{"formula": "CsSbF6 (caesium hexafluoroantimonate)", "sg": "R-3", "xc": "DFT-LDA", "volume of the unit cell (hexagonal axes) [Å³]": 383.8, "number of atoms in the cell": 24}
{"formula": "Ti3Pt3Ge2Si", "sg": "Imm2", "xc": "SevenNet-l3i5 (machine-learned potential)", "volume of the conventional unit cell [Å³]": 317.1, "number of atoms in the cell": 18, "volume per atom [Å³]": 17.62}